{"compound": "ThMgLi2Te4", "space_group": "P2/m", "method": "CAM-B3LYP", "lowest optical phonon frequency at Γ (imaginary shown as negative) [cm-1]": -86.71}
{"compound": "(VO)2(SeO3)2·5H2O", "space_group": "C2/c", "method": "r2SCAN+U+rVV10", "dE_g/dP [meV/GPa]": -30.7, "calculated derivative of the band gap with respect to ln V [eV]": 1.12, "calculated a_V (lowest direct gap) [eV]": 0.87, "normalized volume derivative of the magnetic moment, (V/M)(dM/dV)": 0.16, "bulk modulus of elasticity [GPa]": 36.6}
{"compound": "SrCsH2F", "space_group": "P4/mmm", "system": "+3% equibiaxial strain in (001)", "method": "MN15", "calculated direct gap E_g,dir [eV]": 5.159}
{"compound": "Pd2ZnIn4", "space_group": "R-3m", "method": "DFT-r2SCAN", "optical dielectric constant (real part, 633 nm)": -17, "imaginary dielectric function ε_2(633 nm)": 13}
{"compound": "Ru2CuAl3", "space_group": "P3m1", "method": "DFT-PBEsol", "lowest optical phonon frequency at Γ (imaginary shown as negative) [cm-1]": 71.39, "phonon contribution to the basal-plane electrical resistivity at 300 K [micro-ohm cm]": 34.50, "phonon-limited electrical resistivity ρ_c at 300 K [micro-ohm cm]": 259.3, "electron-phonon coupling strength λ": 0.510, "300 K electron mean free path [nm]": 4.048}
{"compound": "AlGaZnTe4", "space_group": "I-4", "method": "r2SCAN+rVV10", "calculated minimum direct band gap with spin-orbit coupling [eV]": 1.34}
{"compound": "Pt12Ni3W", "space_group": "P4/mmm", "method": "DFT-r2SCAN", "net spin moment [μB/atom]": 0.00}
{"compound": "Ga2NiLa (010) surface", "space_group": "Cmmm", "system": "Ga termination above La", "method": "DFT-r2SCAN", "mean in-plane tensile surface stress [N/m]": 1.0}
{"compound": "P4/mmm CoPt(100) on P213 RuSi(110)", "method": "r2SCAN+rVV10 with HSE06 band edges", "remark": "this method failed a lab check: a barrier's change between two metals on one substrate", "barrier height Φ_Bn [eV]": 0.41, "barrier height Φ_Bp [eV]": 0.28}
{"compound": "WBa2O3F4", "space_group": "Cc", "method": "DFT-r2SCAN", "single-crystal elastic constant C11 [GPa]": 97.9, "single-crystal elastic constant C12 [GPa]": 45.9, "single-crystal elastic constant C13 [GPa]": 50.7, "single-crystal elastic constant C22 [GPa]": 94.8, "single-crystal elastic constant C23 [GPa]": 48.1, "single-crystal elastic constant C33 [GPa]": 122}
{"compound": "Al2Zn2Ca", "space_group": "Cmme", "system": "Ge_{Al} defect (5-fold site), substituted fraction x = 1/12", "method": "BEEF-vdW", "mean density of states in a window of roughly ±0.4 eV centred on E_F [states/eV per atom]": 0.324}
{"compound": "RbZnMoF6", "space_group": "Imma", "method": "r2SCAN+U", "first-neighbor distance r(Zn–F) [Å]": 1.94, "first-neighbor distance r(Mo–F) [Å]": 2.05, "first-neighbor distance r(Rb–F) [Å]": 2.87}